r2SCAN predicts that AlMg₄Zn₂ (R3̄m) has an ω_p of 6.65 eV, a Fermi velocity v_F (rms) of 9.71 ×10⁵ m/s, a ρλ of 11.3 ×10⁻¹⁶ Ω m², a lowest Drude plasma frequency of 6.28 eV, a maximum plasma frequency of 6.83 eV and a product of resistivity and electron mean free path along the most favourable axis of 10.7 ×10⁻¹⁶ Ω m².

r2SCAN gives GaInTe₃ (Cc) a refractive index for light polarized along the b axis of 3.024, a n for E ∥ (θ = 73° from z, φ = 180° from x) of 3.077 and a n for E ∥ (θ = 17° from z, φ = 0° from x) of 3.196.

r²SCAN with HSE06 band edges predicts that Ga-site Si (Si_{Ga}) in Ga₅Lu₃O₁₂ (Ia3̄d) (24d site (0.38, 0, 0.25), growth conditions most favorable to the defect) has a midgap formation energy of -1.20 eV.

r2SCAN gives Al₂N₄ZnZr (Pc) a mean atomic volume of 11.9 A^3/atom.

r²SCAN+rVV10 shifted to the HSE06 gap predicts that ordered Rb₀.₇₅K₀.₂₅Br (Pm3̄m) has a direct absorption onset at α = 10 μm⁻¹ of 6.32 eV, an absorption coefficient at 589 nm from direct transitions of 0.00 per μm and a limiting efficiency of a 0.5-micrometre-thick solar cell based on the direct absorption spectrum of 0.0 %.

r2SCAN predicts that ordered Rb₀.₅Li₀.₅HgF₄ (P1̄) has a hull distance of 41 meV atom⁻¹, an E_coh of 2.73 eV/atom, a calculated density of 5.49 g/cm^3 and a DFT+SOC formation energy of -1.886 eV/atom.

r2SCAN gives CoNb₂P (P2₁/m) (remark: metallic, and in good metals electrons carry most of the heat) a bulk-to-shear modulus ratio of 1.89, a compressional wave velocity of 6.96 km/s, a speed of sound (transverse waves) of 3.88 km/s, an average sound speed v_avg of 4.32 km/s, a T_D of 528 K and a minimum lattice thermal conductivity κ_min of 1.4 W m⁻¹ K⁻¹.

r²SCAN+rVV10 gives K2AuBi (Cmcm) a calculated density of 5.87 g/cm^3, an energy relative to the most stable decomposition products of -23 meV atom⁻¹ and an E_coh of 2.54 eV/atom.

r²SCAN+rVV10 predicts that phosphorus pentoxide (100) [Pnma]/tellurium(101̄0) [P3₁21] has an ideal work of separation of 0.13 J m⁻², a minimum atom–atom distance between film and substrate of 3.09 Å and a dipole-induced potential shift at the interface of -0.02 eV.

r2SCAN predicts that Co₂HfSi₂ (I4/mmm) ((100) biaxial strain, ε = -1.5%) has an electronic density of states near the Fermi level (within about 0.2 eV) of 0.442 states/eV per atom, a direction-averaged ω_p of 4.544 eV, a (ρλ)_avg over directions of 12.71 10⁻¹⁶ Ω m², a strain energy E_s of 7.278 meV atom⁻¹ and an average in-plane normal stress (+ tensile, − compressive) of -6.070 GPa.

r2SCAN gives Nb6GeSb (Pm-3) a mean Nb Bader volume of 16.6 Å3, a mean Ge Bader volume of 19.6 Å3 and a mean Sb Bader volume of 22.7 Å3.

WC gives Ga4AsBi3 (P-43m) a calculated VBM–CBM gap of 0.00 eV.

r2SCAN predicts that Ca₂Rh₃Sb (R3̄m) has a single-crystal elastic constant C11 of 189 GPa, a single-crystal elastic constant C12 of 65.3 GPa, a single-crystal elastic constant C13 of 85.7 GPa, a single-crystal elastic constant C33 of 223 GPa, a single-crystal elastic constant C44 of 40.3 GPa and a single-crystal elastic constant C14 of 13.6 GPa.

r2SCAN predicts that BIr₂Si₂Sr₂ (C2/m) has an incompressibility of 69 GPa.

r²SCAN+rVV10 gives Bi3CmS6 (P21/m) a net magnetisation of 0.00 μB per formula unit.

r2SCAN gives Ba4Nd2Cu2O9 (P-4n2) a m_h* (∥ c) of 0.37 mₑ.